Simulation summary

Within the Bethe-Salpeter equation (on r2SCAN's bands), CsRbCl₂ in P4/mmm is found to have a first bright exciton's total oscillator strength of 3.68 per nm³, a ΔEST of 145.9 meV, a lowest bright exciton oscillator strength for optimally polarised light of 5.5 per nm³, a BSE binding energy of the lowest singlet exciton of 0.943 eV, an E(first bright exciton) − E(S1) of 0.000 meV and a splitting between the lowest singlet and the first non-dark singlet of 0.000 meV. Within the Bethe-Salpeter equation (on r2SCAN's bands), AsSeCl in P2₁/c is found to have a first bright exciton's total oscillator strength of 0.22 per nm³, a ΔEST of 186.2 meV, a lowest bright exciton oscillator strength for optimally polarised light of 0.7 per nm³, a BSE binding energy of the lowest singlet exciton of 0.406 eV and an E(first bright exciton) − E(S1) of 0.000 meV. Within the Bethe-Salpeter equation (on r2SCAN's bands), KCoTiO₄ in Pma2 is found to have a first bright exciton's total oscillator strength of 0.18 per nm³, a ΔEST of 607.1 meV, a lowest bright exciton oscillator strength for optimally polarised light of 0.6 per nm³, a BSE binding energy of the lowest singlet exciton of 1.542 eV, an E(first bright exciton) − E(S1) of 801 meV and a splitting between the lowest singlet and the first non-dark singlet of 633 meV. Within the Bethe-Salpeter equation (on r2SCAN's bands), HgHSO₄ in P2₁/c is found to have a first bright exciton's total oscillator strength of 4.12 per nm³, a ΔEST of 1010.4 meV, a lowest bright exciton oscillator strength for optimally polarised light of 12.4 per nm³, a BSE binding energy of the lowest singlet exciton of 1.081 eV, an E(first bright exciton) − E(S1) of 0.000 meV and a splitting between the lowest singlet and the first non-dark singlet of 0.000 meV. Within the Bethe-Salpeter equation (on r2SCAN's bands), Ba₃Ir₂H₁₂ in P-3m1 is found to have a first bright exciton's total oscillator strength of 0.12 per nm³, a ΔEST of 151.9 meV, a lowest bright exciton oscillator strength for optimally polarised light of 0.4 per nm³, a BSE binding energy of the lowest singlet exciton of 1.028 eV and an E(first bright exciton) − E(S1) of 327 meV. Within the Bethe-Salpeter equation (on r2SCAN's bands), AlPS₄ in P222 is found to have a first bright exciton's total oscillator strength of 0.12 per nm³, a ΔEST of 305.1 meV, a lowest bright exciton oscillator strength for optimally polarised light of 0.4 per nm³, a BSE binding energy of the lowest singlet exciton of 1.035 eV and an E(first bright exciton) − E(S1) of 539 meV. RbNaSnO₃ in C2/c was studied in the Bethe-Salpeter equation (on r2SCAN's bands), where its first bright exciton's total oscillator strength equals 0.45 per nm³, its lowest bright exciton oscillator strength for optimally polarised light equals 1.3 per nm³, its BSE binding energy of the lowest singlet exciton equals 0.708 eV, its E(first bright exciton) − E(S1) equals 0.000 meV and its splitting between the lowest singlet and the first non-dark singlet equals 0.000 meV. Within the Bethe-Salpeter equation (on r2SCAN's bands), GeO2 in P41212 is found to have a first bright exciton's total oscillator strength of 2.44 per nm³, a ΔEST of 272.8 meV, a lowest bright exciton oscillator strength for optimally polarised light of 3.7 per nm³, a BSE binding energy of the lowest singlet exciton of 0.762 eV, an E(first bright exciton) − E(S1) of 470 meV and a splitting between the lowest singlet and the first non-dark singlet of 470 meV.